{"formula": "BaCoNb2O8", "sg": "#2", "case": "T = 600 K", "xc": "r²SCAN+U", "lattice thermal conductivity (κ_l) along [100] [W/m·K]": 1.1, "b-axis lattice thermal conductivity [W/m·K]": 1.5, "phonon thermal conductivity parallel to c [W/m·K]": 0.89}